First-principles data

[r2SCAN] Ce1 Ni5 (P6/mmm): spin polarisation of the current, negative for the minority spin = 17 %, lowest plasma frequency of any direction = 3.10 eV, highest plasma frequency of any direction = 3.99 eV, resistivity times mean free path = 12.9 10⁻¹⁶ Ω m², resistivity times mean free path, along the best axis = 9.4 10⁻¹⁶ Ω m², resistivity times mean free path, along the worst axis = 15.8 10⁻¹⁶ Ω m²
[r2SCAN] C5 Cl2 La4 (C2/m): spin polarisation of the current, negative for the minority spin = 0.00 %, lowest plasma frequency of any direction = 2.14 eV, highest plasma frequency of any direction = 2.92 eV, resistivity times mean free path = 30.5 10⁻¹⁶ Ω m², resistivity times mean free path, along the best axis = 25.9 10⁻¹⁶ Ω m², resistivity times mean free path, along the worst axis = 44.6 10⁻¹⁶ Ω m²
[r2SCAN] Al1 Co1 Ta1 (Imma): spin polarisation of the current, negative for the minority spin = 8 %, lowest plasma frequency of any direction = 3.29 eV, highest plasma frequency of any direction = 3.48 eV, resistivity times mean free path = 15.2 10⁻¹⁶ Ω m², resistivity times mean free path, along the best axis = 14.2 10⁻¹⁶ Ω m², resistivity times mean free path, along the worst axis = 16.6 10⁻¹⁶ Ω m²
[r2SCAN+rVV10] Co1 In4 (P4/mmm): spin polarisation of the current, negative for the minority spin = 0.00 %, root-mean-square Fermi velocity = 6.21 10⁵ m/s, lowest plasma frequency of any direction = 3.92 eV, resistivity times mean free path = 13.2 10⁻¹⁶ Ω m², resistivity times mean free path, along the best axis = 11.1 10⁻¹⁶ Ω m², resistivity times mean free path, along the worst axis = 21.1 10⁻¹⁶ Ω m²
[r2SCAN] copper cobalt sulfide (Fd-3m): spin polarisation of the current, negative for the minority spin = 0.00 %, lowest plasma frequency of any direction = 2.52 eV, highest plasma frequency of any direction = 2.52 eV, resistivity times mean free path = 20.2 10⁻¹⁶ Ω m², resistivity times mean free path, along the best axis = 20.2 10⁻¹⁶ Ω m², resistivity times mean free path, along the worst axis = 20.2 10⁻¹⁶ Ω m²
[r2SCAN] B2 Mo2 Os1 (Pnnm): spin polarisation of the current, negative for the minority spin = 0.00 %, lowest plasma frequency of any direction = 3.21 eV, highest plasma frequency of any direction = 4.33 eV, resistivity times mean free path = 12.6 10⁻¹⁶ Ω m², resistivity times mean free path, along the best axis = 9.6 10⁻¹⁶ Ω m², resistivity times mean free path, along the worst axis = 17.6 10⁻¹⁶ Ω m²
[r2SCAN+rVV10] Ca1 Na3 Nb4 O12 (Pm): spin polarisation of the current, negative for the minority spin = 0.00 %, root-mean-square Fermi velocity = 4.48 10⁵ m/s, lowest plasma frequency of any direction = 2.64 eV, resistivity times mean free path = 28.6 10⁻¹⁶ Ω m², resistivity times mean free path, along the best axis = 27.0 10⁻¹⁶ Ω m², resistivity times mean free path, along the worst axis = 30.8 10⁻¹⁶ Ω m²
[r2SCAN] C54 titanium disilicide: spin polarisation of the current, negative for the minority spin = 0.00 %, lowest plasma frequency of any direction = 5.12 eV, highest plasma frequency of any direction = 5.46 eV, resistivity times mean free path = 12.1 10⁻¹⁶ Ω m², resistivity times mean free path, along the best axis = 10.7 10⁻¹⁶ Ω m², resistivity times mean free path, along the worst axis = 13.8 10⁻¹⁶ Ω m²
[r2SCAN+rVV10] Hf1 Sn2 (P6/mmm): spin polarisation of the current, negative for the minority spin = 0.00 %, root-mean-square Fermi velocity = 8.35 10⁵ m/s, lowest plasma frequency of any direction = 6.22 eV, resistivity times mean free path = 10.3 10⁻¹⁶ Ω m², resistivity times mean free path, along the best axis = 8.3 10⁻¹⁶ Ω m², resistivity times mean free path, along the worst axis = 11.7 10⁻¹⁶ Ω m²